Calculated properties

crystal, space group, theory, unit cell volume [Å³], number of formula units Z
Hg4S3Se, Pm, DFT-r2SCAN, 216.3, 1